Simulation summary

r2SCAN+rVV10 run on C₃H₆F₃O₃SSe₂ (P1̄) finished: mean Bader charge (C) = 0.42 e, mean Bader charge (H) = 0.12 e, mean Bader charge (O) = -1.40 e, mean Bader charge (Se) = 0.38 e, mean Bader charge (S) = 3.51 e, mean Bader charge (F) = -0.67 e
r2SCAN meta-GGA run on LaCoRh₂Ga₄ (R3̄m) finished: mean Bader charge (La) = 1.47 e, mean Bader charge (Co) = -0.08 e, mean Bader charge (Rh) = -1.02 e, mean Bader charge (Ga) = 0.16 e
r2SCAN meta-GGA run on SrAgBiF₆ (P4₂nm) finished: mean Bader charge (Ag) = 0.80 e, mean Bader charge (Sr) = 1.73 e, mean Bader charge (Bi) = 2.25 e, mean Bader charge (F) = -0.80 e
r2SCAN meta-GGA run on type-I clathrate Sn finished: mean Bader charge (Sn) = 0.00 e
r2SCAN meta-GGA run on LaAg2InF8 (P2/m) finished: mean Bader charge (Ag) = 0.81 e, mean Bader charge (La) = 2.37 e, mean Bader charge (In) = 2.22 e, mean Bader charge (F) = -0.78 e
r2SCAN+rVV10 run on Tl2GaBr3 (Immm) finished: mean Bader charge (Tl) = 0.66 e, mean Bader charge (Ga) = 0.67 e, mean Bader charge (Br) = -0.67 e
r2SCAN meta-GGA run on RuAsTe (P2₁/c) finished: mean Bader charge (Ru) = 0.00 e, mean Bader charge (As) = -0.03 e, mean Bader charge (Te) = 0.04 e
r2SCAN+rVV10 run on C₁₀H₁₂N₄O₃ (P2₁) finished: mean Bader charge (C) = 0.58 e, mean Bader charge (H) = 0.16 e, mean Bader charge (O) = -1.17 e, mean Bader charge (N) = -1.05 e
r2SCAN meta-GGA run on SrAg₂HfF₈ (Pmmm) finished: mean Bader charge (Ag) = 0.82 e, mean Bader charge (Sr) = 1.72 e, mean Bader charge (Hf) = 2.94 e, mean Bader charge (F) = -0.79 e
r2SCAN meta-GGA run on ordered Hg₀.₅Cd₀.₅CO₃ (C2/c) finished: mean Bader charge (Hg) = 1.25 e, mean Bader charge (Cd) = 1.45 e, mean Bader charge (C) = 2.37 e, mean Bader charge (O) = -1.24 e
r2SCAN+rVV10 run on Rb₂GeP₂ (Ibam) finished: mean Bader charge (Rb) = 0.77 e, mean Bader charge (Ge) = 0.66 e, mean Bader charge (P) = -1.10 e
r2SCAN meta-GGA run on Rh₃Zn₂Ge (Cmmm) finished: mean Bader charge (Rh) = -0.51 e, mean Bader charge (Zn) = 0.50 e, mean Bader charge (Ge) = 0.52 e
r2SCAN meta-GGA run on ZrFeGe₃ (Pbcm) finished: mean Bader charge (Zr) = 1.51 e, mean Bader charge (Fe) = 0.17 e, mean Bader charge (Ge) = -0.56 e
r2SCAN meta-GGA run on Zr₂NbGe₂ (P4/mbm) finished: mean Bader charge (Zr) = 1.34 e, mean Bader charge (Nb) = 0.28 e, mean Bader charge (Ge) = -1.49 e
r2SCAN meta-GGA run on Sc6As3P2S (C2/m) finished: mean Bader charge (Sc) = 1.69 e, mean Bader charge (As) = -1.69 e, mean Bader charge (P) = -1.80 e, mean Bader charge (S) = -1.48 e
r2SCAN meta-GGA run on La₂CeNiPt₂Sn₃ (Amm2) finished: mean Bader charge (La) = 1.49 e, mean Bader charge (Ce) = 1.48 e, mean Bader charge (Ni) = -0.61 e, mean Bader charge (Pt) = -1.55 e, mean Bader charge (Sn) = -0.26 e